Calculated properties

r²SCAN run on Ca2Al3Sn (R-3m) finished: optical absorption per unit volume of a small spherical particle in water between 400 and 700 nm = 15 μm²/μm³, optical absorption per unit volume of a small spherical particle in water between 700 and 1350 nm = 4.4 μm²/μm³
HSE06 run on neodymium dioxymonocarbonate (Nd2O2(CO3)) (Cmcm) (remark: 4f levels left out) finished: calculated energy gap = 5.54 eV
r²SCAN run on ScZrPt6 (P4/mmm) finished: optical absorption per unit volume of a small spherical particle in water between 400 and 700 nm = 6.7 μm²/μm³, optical absorption per unit volume of a small spherical particle in water between 700 and 1350 nm = 2.5 μm²/μm³
r²SCAN run on Ti4NbMn5 (P4/mmm) finished: optical absorption per unit volume of a small spherical particle in water between 400 and 700 nm = 9.9 μm²/μm³, optical absorption per unit volume of a small spherical particle in water between 700 and 1350 nm = 5.2 μm²/μm³
HSE06 run on CsZnTlH4 (I4mm) finished: cell volume per atom = 17.7 Å³ per atom
PET-OMat-S (machine-learned potential) run on W5TaN6 (P3m1) (remark: without LO-TO splitting) finished: highest-frequency Γ mode without LO–TO splitting = 713 cm-1
r²SCAN+rVV10 run on Sc3Sb2Te (Immm) finished: stiffness coefficient c11 = 126 GPa, stiffness coefficient c12 = 22.8 GPa, stiffness coefficient c13 = 64.2 GPa, stiffness coefficient c22 = 173 GPa, stiffness coefficient c23 = 22.6 GPa, stiffness coefficient c33 = 125 GPa
r²SCAN run on Y2ZrN3 (P-3m1) finished: E_f = -1.97 eV per atom